Simulation summary

r²SCAN+U predicts that Sr2CuRuO6 [I4/m] has a resistivity times mean free path along worst axis of 38.7 ×10⁻¹⁶ Ω m² and a spin polarisation of current of 100 %.
r²SCAN+rVV10 gives Ca₂InBi₄ [I4/mmm, no. 139] a resistivity times mean free path along worst axis of 29.2 ×10⁻¹⁶ Ω m².
DFT (r2SCAN) predicts that La2Cu3Ga5 [P-4m2] has a resistivity times mean free path along worst axis of 17.4 ×10⁻¹⁶ Ω m².
DFT (r2SCAN) predicts that Ca6Au3N [P21/c] has a resistivity times mean free path along worst axis of 71.9 ×10⁻¹⁶ Ω m².
DFT (r2SCAN) gives Ni₂Nb₉S₆ [P6̄2m, no. 189] a resistivity times mean free path along worst axis of 126 ×10⁻¹⁶ Ω m².
DFT (r2SCAN) gives CaGe [Cmcm, no. 63] a resistivity times mean free path along worst axis of 62.7 ×10⁻¹⁶ Ω m².
DFT (r2SCAN) predicts that HfTiB₃ [Cmcm, no. 63] has a resistivity times mean free path along worst axis of 22.3 ×10⁻¹⁶ Ω m².
DFT (r2SCAN) predicts that VCr3Ir4 [I4/mmm] has a resistivity times mean free path along worst axis of 16.5 ×10⁻¹⁶ Ω m².
r²SCAN+rVV10 predicts that SrYBi₂ [R3̄m, no. 166] has a resistivity times mean free path along worst axis of 43.9 ×10⁻¹⁶ Ω m².
r²SCAN+rVV10 gives Sn₃Sb₂Se₆ [P3̄, no. 147] a resistivity times mean free path along worst axis of 922 ×10⁻¹⁶ Ω m².
DFT (r2SCAN) predicts that Y₂RhIrGa₂ [Pmc2₁, no. 26] has a resistivity times mean free path along worst axis of 25.3 ×10⁻¹⁶ Ω m².
DFT (r2SCAN) predicts that Fe₂Co₂Ni₃ [C2/m, no. 12] has a resistivity times mean free path along worst axis of 9.95 ×10⁻¹⁶ Ω m² and a spin polarisation of current of 81 %.
DFT (r2SCAN) gives La₃Pd₇Ga₂ [I4/mmm, no. 139] a resistivity times mean free path along worst axis of 24.7 ×10⁻¹⁶ Ω m².
DFT (r2SCAN) predicts that Ti₆InGa₂ [P4₂/mnm, no. 136] has a resistivity times mean free path along worst axis of 73.1 ×10⁻¹⁶ Ω m².
r²SCAN+rVV10 gives Sn₆SbSe₃S₂ [C2/m, no. 12] a resistivity times mean free path along worst axis of 44.5 ×10⁻¹⁶ Ω m².
DFT (r2SCAN) predicts that ScNi5 [Cmmm] has a resistivity times mean free path along worst axis of 18.7 ×10⁻¹⁶ Ω m² and a spin polarisation of current of 33 %.